With r2SCAN shifted to the HSE06 gap, we obtain for Li3P2Sr in C2/m a calculated onset–gap separation (E_onset − E_gap) of 0.91 eV, a direct-transition absorption onset at α = 10 × 10⁴ cm⁻¹ of 2.80 eV, a direct optical absorption coefficient α at λ = 589 nm of 5.0 per μm and an ideal solar cell efficiency for a 0.5 μm thick absorber with direct absorption only of 12.2 %.

Calculations on CsMnSb in P4/nmm with r2SCAN+rVV10 shifted to the HSE06 gap yield a calculated onset–gap separation (E_onset − E_gap) of 0.25 eV, a direct-transition absorption onset at α = 10 × 10⁴ cm⁻¹ of 2.19 eV, a direct optical absorption coefficient α at λ = 589 nm of 5.2 per μm and an ideal solar cell efficiency for a 0.5 μm thick absorber with direct absorption only of 26.6 %.

Calculations on BiIn3Te6 in P21/m with r2SCAN+rVV10 shifted to the HSE06 gap yield a calculated onset–gap separation (E_onset − E_gap) of 0.43 eV, a direct-transition absorption onset at α = 10 × 10⁴ cm⁻¹ of 1.00 eV, a direct optical absorption coefficient α at λ = 589 nm of 45 per μm and an ideal solar cell efficiency for a 0.5 μm thick absorber with direct absorption only of 2.3 %.

Calculations on arsenopyrite-type RuSbTe with r2SCAN shifted to the HSE06 gap yield a calculated onset–gap separation (E_onset − E_gap) of 0.40 eV, a direct-transition absorption onset at α = 10 × 10⁴ cm⁻¹ of 1.64 eV, a direct optical absorption coefficient α at λ = 589 nm of 28 per μm and an ideal solar cell efficiency for a 0.5 μm thick absorber with direct absorption only of 22.5 %.

Calculations on AgAlF6Na in P4_2nm with r2SCAN shifted to the HSE06 gap yield a calculated onset–gap separation (E_onset − E_gap) of 0.01 eV, a direct-transition absorption onset at α = 10 × 10⁴ cm⁻¹ of 3.24 eV, a direct optical absorption coefficient α at λ = 589 nm of 0.00 per μm and an ideal solar cell efficiency for a 0.5 μm thick absorber with direct absorption only of 4.8 %.

With r2SCAN shifted to the HSE06 gap, we obtain for As2Bi3O10 in P-1 a calculated onset–gap separation (E_onset − E_gap) of 0.00 eV, a direct-transition absorption onset at α = 10 × 10⁴ cm⁻¹ of 2.59 eV, a direct optical absorption coefficient α at λ = 589 nm of 0.00 per μm and an ideal solar cell efficiency for a 0.5 μm thick absorber with direct absorption only of 18.2 %.

With r2SCAN shifted to the HSE06 gap, we obtain for Cu2P7 in C2/m a calculated onset–gap separation (E_onset − E_gap) of 0.54 eV, a direct-transition absorption onset at α = 10 × 10⁴ cm⁻¹ of 2.23 eV, a direct optical absorption coefficient α at λ = 589 nm of 5.1 per μm and an ideal solar cell efficiency for a 0.5 μm thick absorber with direct absorption only of 18.1 %.

Calculations on C12H14N2O2S4 in P2_1/c with r2SCAN+rVV10 shifted to the HSE06 gap yield a calculated onset–gap separation (E_onset − E_gap) of 0.00 eV, a direct-transition absorption onset at α = 10 × 10⁴ cm⁻¹ of 2.06 eV and an ideal solar cell efficiency for a 0.5 μm thick absorber with direct absorption only of 21.7 %.

With r2SCAN+U shifted to the HSE06 gap, we obtain for Ca2O6ReTi in P2_1/m a calculated onset–gap separation (E_onset − E_gap) of 0.24 eV, a direct-transition absorption onset at α = 10 × 10⁴ cm⁻¹ of 2.53 eV, a direct optical absorption coefficient α at λ = 589 nm of 0.00 per μm and an ideal solar cell efficiency for a 0.5 μm thick absorber with direct absorption only of 12.0 %.

Calculations on Al2B28Sc in P1 with r2SCAN shifted to the HSE06 gap yield a calculated onset–gap separation (E_onset − E_gap) of 0.12 eV, a direct-transition absorption onset at α = 10 × 10⁴ cm⁻¹ of 0.87 eV, a direct optical absorption coefficient α at λ = 589 nm of 11 per μm and an ideal solar cell efficiency for a 0.5 μm thick absorber with direct absorption only of 19.4 %.

Calculations on CuSnTe3Y in Pnma with r2SCAN+rVV10 shifted to the HSE06 gap yield a calculated onset–gap separation (E_onset − E_gap) of 0.57 eV, a direct-transition absorption onset at α = 10 × 10⁴ cm⁻¹ of 2.02 eV, a direct optical absorption coefficient α at λ = 589 nm of 12 per μm and an ideal solar cell efficiency for a 0.5 μm thick absorber with direct absorption only of 17.3 %.

Calculations on Br4Cs2I2Np in I4/mmm with r2SCAN+rVV10 shifted to the HSE06 gap yield a calculated onset–gap separation (E_onset − E_gap) of 0.38 eV, a direct-transition absorption onset at α = 10 × 10⁴ cm⁻¹ of 3.73 eV, a direct optical absorption coefficient α at λ = 589 nm of 0.00 per μm and an ideal solar cell efficiency for a 0.5 μm thick absorber with direct absorption only of 5.0 %.